rocksalt lutetium bismuthide, negative charge carriers (e⁻) | r2SCAN + SOC (remark: The undoped crystal's own electrons and holes change the coefficient by 10 μV/K or more up to 10²¹ per cm³ at 300 K, up to 10²¹ at 600 K and up to 10²¹ at 900 K, and the second set's often at heavier doping and lower temperature too. Those values hang on the overlap, and on giving electrons and holes the same relaxation time. r2SCAN can close a real gap. HSE06 gives these bands no gap) | Seebeck coefficient at 900 K and a carrier concentration of 1e+18 cm⁻³: -18 μV/K | Seebeck coefficient at 900 K and a carrier concentration of 1e+19 cm⁻³: -18 μV/K | Seebeck coefficient at 900 K and a carrier concentration of 1e+20 cm⁻³: -19 μV/K | Seebeck coefficient at 900 K and a carrier concentration of 1e+21 cm⁻³: -24 μV/K
KHCO3 (space group P21/c), holes | r2SCAN + SOC (remark: The holes are so heavy that they may hop rather than move in bands, which the calculation assumes) | Seebeck coefficient at 900 K and a carrier concentration of 1e+18 cm⁻³: 799 μV/K | Seebeck coefficient at 900 K and a carrier concentration of 1e+19 cm⁻³: 600 μV/K | Seebeck coefficient at 900 K and a carrier concentration of 1e+20 cm⁻³: 402 μV/K | Seebeck coefficient at 900 K and a carrier concentration of 1e+21 cm⁻³: 200 μV/K
Zn3BeSe4 (space group #215), mobile holes (h⁺) | HSE06 + SOC | Seebeck coefficient at 900 K and a carrier concentration of 1e+18 cm⁻³: 680 μV/K | Seebeck coefficient at 900 K and a carrier concentration of 1e+19 cm⁻³: 482 μV/K | Seebeck coefficient at 900 K and a carrier concentration of 1e+20 cm⁻³: 289 μV/K | Seebeck coefficient at 900 K and a carrier concentration of 1e+21 cm⁻³: 132 μV/K
PtSe2 (platinum diselenide) (space group #166), mobile holes (h⁺) | r2SCAN + SOC (remark: The undoped crystal's own electrons and holes change the coefficient by 10 μV/K or more up to 10¹⁹ per cm³ at 600 K and up to 10²⁰ at 900 K, and the second set's often at heavier doping and lower temperature too. Those values, of which some even have their sign reversed, hang on the gap, and on giving electrons and holes the same relaxation time. r2SCAN usually makes a gap too narrow. HSE06 gives these bands a gap of 0.76 eV) | Seebeck coefficient at 900 K and a carrier concentration of 1e+18 cm⁻³: -183 μV/K | Seebeck coefficient at 900 K and a carrier concentration of 1e+19 cm⁻³: -98 μV/K | Seebeck coefficient at 900 K and a carrier concentration of 1e+20 cm⁻³: 256 μV/K | Seebeck coefficient at 900 K and a carrier concentration of 1e+21 cm⁻³: 135 μV/K
Cu2HgGeTe3S (space group #8), negative charge carriers (e⁻) | r2SCAN + SOC (remark: The undoped crystal's own electrons and holes change the coefficient by 10 μV/K or more up to 10¹⁹ per cm³ at 300 K, up to 10¹⁹ at 600 K and up to 10²⁰ at 900 K, and the second set's often at heavier doping and lower temperature too. Those values, of which some even have their sign reversed, hang on the overlap, and on giving electrons and holes the same relaxation time. r2SCAN can close a real gap. HSE06 gives these bands a gap of 0.27 eV) | Seebeck coefficient at 900 K and a carrier concentration of 1e+18 cm⁻³: -23 μV/K | Seebeck coefficient at 900 K and a carrier concentration of 1e+19 cm⁻³: -32 μV/K | Seebeck coefficient at 900 K and a carrier concentration of 1e+20 cm⁻³: -92 μV/K
TiGeO4 (space group #65), negative charge carriers (e⁻) | HSE06 + SOC | Seebeck coefficient at 900 K and a carrier concentration of 1e+18 cm⁻³: -598 μV/K | Seebeck coefficient at 900 K and a carrier concentration of 1e+19 cm⁻³: -401 μV/K | Seebeck coefficient at 900 K and a carrier concentration of 1e+20 cm⁻³: -215 μV/K | Seebeck coefficient at 900 K and a carrier concentration of 1e+21 cm⁻³: -93 μV/K
Rb4OBr2 (space group I4/mmm), electrons | HSE06 + SOC | Seebeck coefficient at 900 K and a carrier concentration of 1e+18 cm⁻³: -522 μV/K | Seebeck coefficient at 900 K and a carrier concentration of 1e+19 cm⁻³: -326 μV/K | Seebeck coefficient at 900 K and a carrier concentration of 1e+20 cm⁻³: -146 μV/K
PbO2 (lead dioxide) (space group #12), negative charge carriers (e⁻) | r2SCAN + SOC (remark: The undoped crystal's own electrons and holes change the coefficient by 10 μV/K or more up to 10¹⁸ per cm³ at 300 K, up to 10¹⁹ at 600 K and up to 10¹⁹ at 900 K, and the second set's often at heavier doping and lower temperature too. Those values hang on the gap, and on giving electrons and holes the same relaxation time. r2SCAN usually makes a gap too narrow. HSE06 gives these bands a gap of 0.77 eV) | Seebeck coefficient at 900 K and a carrier concentration of 1e+18 cm⁻³: -101 μV/K | Seebeck coefficient at 900 K and a carrier concentration of 1e+19 cm⁻³: -102 μV/K | Seebeck coefficient at 900 K and a carrier concentration of 1e+20 cm⁻³: -86 μV/K